Calculated properties

According to DFT (r2SCAN), Sc4GeSe2 (space group Cmcm) has a product of resistivity and electron mean free path along the least favourable axis of 42.1 ×10⁻¹⁶ Ω m² and a degree of transport spin polarisation of 8 %.

According to DFT (r2SCAN), tetragonal lanthanum cobalt copper nitride (La2CoCuN) (space group P4/mmm, #123) has a product of resistivity and electron mean free path along the least favourable axis of 22.4 ×10⁻¹⁶ Ω m².

According to DFT (r2SCAN), Y3Pd2Pt (space group P21/m) has a product of resistivity and electron mean free path along the least favourable axis of 26.9 ×10⁻¹⁶ Ω m².

According to DFT (r2SCAN), rhombohedral actinium bismuth oxide (Ac6BiO12) (space group R-3, #148) has a product of resistivity and electron mean free path along the least favourable axis of 210 ×10⁻¹⁶ Ω m² and a degree of transport spin polarisation of -100 %.

According to DFT (r2SCAN), monoclinic lanthanum nickel arsenide (LaNi3As2) (space group C2/m, #12) has a product of resistivity and electron mean free path along the least favourable axis of 24.9 ×10⁻¹⁶ Ω m².

At the DFT (r2SCAN) level, orthorhombic perovskite SrOsO3 shows a product of resistivity and electron mean free path along the least favourable axis of 25.7 ×10⁻¹⁶ Ω m² and a degree of transport spin polarisation of -99 %.

At the DFT (r2SCAN) level, orthorhombic intermetallic MnIr3 (space group Pmmn, #59) shows a product of resistivity and electron mean free path along the least favourable axis of 33.9 ×10⁻¹⁶ Ω m².

According to DFT (r2SCAN), ScMg2Ag (space group I4/mmm) has a product of resistivity and electron mean free path along the least favourable axis of 24.7 ×10⁻¹⁶ Ω m².

According to DFT (r2SCAN), tetragonal lanthanum yttrium manganese silicide (LaY3Mn4Si4) (space group P4mm, #99) has a product of resistivity and electron mean free path along the least favourable axis of 360 ×10⁻¹⁶ Ω m².

According to DFT (r2SCAN), monoclinic Ti3Te3S (space group P21/m, #11) has a product of resistivity and electron mean free path along the least favourable axis of 176 ×10⁻¹⁶ Ω m² and a degree of transport spin polarisation of -13 %.

According to DFT (r2SCAN), tetragonal intermetallic MoNiIr2 (space group I4/mmm, #139) has a product of resistivity and electron mean free path along the least favourable axis of 8.32 ×10⁻¹⁶ Ω m² and a degree of transport spin polarisation of 2 %.

At the DFT (r2SCAN) level, monoclinic intermetallic Mg2Pd3Al9 (space group C2/c, #15) shows a product of resistivity and electron mean free path along the least favourable axis of 39.4 ×10⁻¹⁶ Ω m².

According to DFT (r2SCAN), orthorhombic intermetallic Y2Ag3Sn (space group Fmmm, #69) has a product of resistivity and electron mean free path along the least favourable axis of 23.0 ×10⁻¹⁶ Ω m².

At the r2SCAN+U level, trigonal strontium iron ruthenium oxide (Sr3Fe2RuO9) (space group P-3m1, #164) shows a product of resistivity and electron mean free path along the least favourable axis of 127 ×10⁻¹⁶ Ω m² and a degree of transport spin polarisation of 100 %.

According to DFT (r2SCAN), orthorhombic intermetallic CrCo5 (space group Amm2, #38) has a product of resistivity and electron mean free path along the least favourable axis of 14.5 ×10⁻¹⁶ Ω m² and a degree of transport spin polarisation of -6 %.

According to r2SCAN+rVV10, Sr3InO (space group P63/mmc) has a product of resistivity and electron mean free path along the least favourable axis of 52.5 ×10⁻¹⁶ Ω m² and a degree of transport spin polarisation of -57 %.

At the DFT (r2SCAN) level, hexagonal magnesium gallium germanide (Mg3Ga4Ge2) (space group P-62m, #189) shows a product of resistivity and electron mean free path along the least favourable axis of 13.9 ×10⁻¹⁶ Ω m².

At the r2SCAN+rVV10 level, Sn4AsSe6 (space group Cc) shows a product of resistivity and electron mean free path along the least favourable axis of 190 ×10⁻¹⁶ Ω m².

At the DFT (r2SCAN) level, Ca2YAu3 (space group Cmmm) shows a product of resistivity and electron mean free path along the least favourable axis of 17.1 ×10⁻¹⁶ Ω m².

At the DFT (r2SCAN) level, rhombohedral intermetallic Sc4Ag3Ga (space group R-3m, #166) shows a product of resistivity and electron mean free path along the least favourable axis of 12.6 ×10⁻¹⁶ Ω m².

At the DFT (r2SCAN) level, orthorhombic intermetallic La6Cu2Zn (space group Immm, #71) shows a product of resistivity and electron mean free path along the least favourable axis of 32.6 ×10⁻¹⁶ Ω m².

According to DFT (r2SCAN), tetragonal intermetallic Au6InSn (space group P4/mmm, #123) has a product of resistivity and electron mean free path along the least favourable axis of 14.2 ×10⁻¹⁶ Ω m².

According to DFT (r2SCAN), tetragonal hafnium vanadium ruthenium boride (Hf2VRu5B2) (space group P4/mbm, #127) has a product of resistivity and electron mean free path along the least favourable axis of 27.2 ×10⁻¹⁶ Ω m².

According to DFT (r2SCAN), orthorhombic intermetallic HfCo6Al5 (space group Cmmm, #65) has a product of resistivity and electron mean free path along the least favourable axis of 47.7 ×10⁻¹⁶ Ω m².